Computed values

| compound | space group | case | functional | remark | result |
|---|---|---|---|---|---|
| cubic vanadium gallium fluoride (VGaF<sub>3</sub>) | Pm-3m, No. 221 | -2% biaxial strain in the (001) plane | PBEsol | - | largest spin moment on one atom 2.183 μB; energy relative to the unstrained cell 6.682 meV/atom; mean in-plane stress, positive in tension -4.079 GPa |
| rhombohedral zinc silicon nitride | R3m, No. 160 | - | r2SCAN | without LO-TO splitting | highest zone-center phonon frequency 1025 cm⁻¹ |
| phosphorene monolayer/Pt(111) | - | - | r2SCAN+rVV10 | the sheet didn't stay whole | unrelaxed work of separation 3.18 J/m²; spacing 2.04 Å; work function of the contact 5.85 eV; change of vacuum level on adding the sheet -1.35 eV |
| 2H-barium nickelate | - | - | r2SCAN+U + SOC | - | undoped Seebeck coefficient (a, 900 K) 475 μV/K; undoped Seebeck coefficient (c, 900 K) -604 μV/K |
| Ca2Ti3O8 | C2/m | Ti vacancy, site 4h at 0 0.27 0.5 | HSE06 | - | transition level below conduction band (+4/+3) 3.34 eV |
| HfRuTe | F-43m | - | r2SCAN | - | isochoric specific heat at 298 K 0.175 J/(g K) |
| monoclinic yttrium diselenide | P2<sub>1</sub>/c, No. 14 | - | HSE06 | - | calculated band gap 0.6 eV |
| rhombohedral cesium potassium zinc antimonide (Cs<sub>2</sub>K<sub>2</sub>ZnSb<sub>2</sub>) | R-3m, No. 166 | neutral Sb-on-Zn antisite, 28-atom cell | vdW-DF-C09 | - | net spin moment of the cell 1 μB; largest spin moment on one atom 0.313 μB |
| cubic europium mercury oxide (Eu<sub>3</sub>HgO) | Pm-3m, No. 221 | (100) surface | r2SCAN | on the Eu2O side of (100), next to Eu | barrier to splitting adsorbed NH3 in r2SCAN 0.83 eV; barrier to splitting gaseous NH3 in r2SCAN 0.28 eV; energy of NH3's fragments side by side in r2SCAN -1.67 eV; transition-state energy for splitting NH3 in r2SCAN 0.277 eV |
| monoclinic intermetallic BaPdAuBi<sub>2</sub> | P2<sub>1</sub>/m, No. 11 | - | r2SCAN+rVV10 | - | mean Bader charge (Ba) 1.32 e; mean Bader charge (Pd) -0.56 e; mean Bader charge (Au) -0.86 e; mean Bader charge (Bi) 0.05 e |
| F-43m AlSb(100) on I-42d ZnSnSb2(100), fit 3 | - | - | r2SCAN+rVV10 | not checked against measurements | valence offset (film less substrate) -0.56 eV; conduction offset (film less substrate) 0.64 eV |
| rhombohedral intermetallic Sr<sub>2</sub>CuZn | R3m, No. 160 | +1.2% uniaxial strain along [11-20] | r2SCAN | - | lowest optical phonon at the zone centre (negative if imaginary) 63.41 cm⁻¹ |
| monoclinic gallium vanadium oxide (GaVO<sub>2</sub>) | C2/m, No. 12 | - | r2SCAN+U | metallic, and in good metals electrons carry most of the heat | bulk over shear modulus 1.75; longitudinal sound speed 6.60 km/s; transverse sound speed 3.76 km/s; mean sound speed 4.18 km/s; Debye temperature 552 K; minimum lattice thermal conductivity 1.5 W/(m K) |
| cubic MgSe(100)/tetragonal BiOF(001) heterojunction | - | - | r2SCAN+rVV10 with HSE06 band edges | - | valence offset (film less substrate) 2.96 eV |
| monoclinic ZrO2 | P21/c | Sr on Zr's site next to interstitial H | HSE06 | the host may rearrange around Sr_Zr–H_i(+2); a lower state of Sr_Zr–H_i(+2) may be missing; the host may rearrange around Sr_Zr(0) | binding energy (positive if they attract) (Sr_Zr(0) + H_i(+1) + h⁺ → Sr_Zr–H_i(+2)) 0.59 eV |
| Ti2NbZn | I4/mmm | (101) surface | r2SCAN+rVV10 | - | surface energy 2.3 J/m² |
| trigonal calcium bismuth plutonium oxide (CaBiPuO<sub>6</sub>) | P-31c, No. 163 | - | r2SCAN | - | hole mass (in the ab plane) 3.5 m_e; hole mass (along c) 9.1 m_e |
| wurtzite AlN | P63mc | Y on Al's site next to Zr on Al's site | r2SCAN | - | lowest energy found relative to the nearest pair (charge +1, 4.37 Å apart) -0.01 eV |
| hexagonal barium silver gold antimonide (Ba<sub>2</sub>AgAuSb<sub>2</sub>) | P-6m2, No. 187 | - | r2SCAN | - | lattice constant a 4.828 Å; lattice constant c 9.379 Å |
| orthorhombic Fe<sub>4</sub>O<sub>3</sub>F<sub>5</sub> | Cmcm, No. 63 | at 600 K | r2SCAN+U | - | frequency below which heat is carried in 100 nm grains (50%) 96 cm-1; frequency below which heat is carried in 100 nm grains (90%) 268 cm-1 |
| rhombohedral PaHTeSe | R3m, No. 160 | - | HSE06 | - | calculated least direct gap 2.03 eV; calculated band gap with spin-orbit coupling 1.37 eV; calculated least direct gap with spin-orbit coupling 1.70 eV |
| triclinic potassium tin sulfide (KSnS<sub>3</sub>) | P-1, No. 2 | - | r2SCAN+rVV10 | - | distance to the next valence band 0.40 eV |
| hexagonal intermetallic Lu<sub>5</sub>In<sub>3</sub> | P6<sub>3</sub>/mcm, No. 193 | - | r2SCAN | - | plasma frequency 2.04 eV; rms Fermi velocity 1.99 ×10⁵ m/s; resistivity times mean free path 26.3 ×10⁻¹⁶ Ω m²; lowest plasma frequency 2.02 eV; highest plasma frequency 2.09 eV; resistivity times mean free path along best axis 23.9 ×10⁻¹⁶ Ω m² |
| tetragonal ordered Mg<sub>0.25</sub>Hg<sub>0.25</sub>Cd<sub>0.5</sub>Se | I-42m, No. 121 | - | r2SCAN+rVV10 shifted to the HSE06 gap | - | calculated onset above band gap 0.03 eV; onset of direct absorption at 10 per μm 2.83 eV; direct absorption at 589 nm 5.5 per μm; efficiency of an ideal solar cell 0.5 μm thick by direct absorption 29.0 % |